## hexagonal silver cobalt oxide (AgCoO<sub>2</sub>) (P6<sub>3</sub>/mmc, #194), Ni<sub>Co</sub> center
r2SCAN with HSE06 band edges results
luminescence band width at 300 K for capture of an electron by the defect with charge +1: 0.29 eV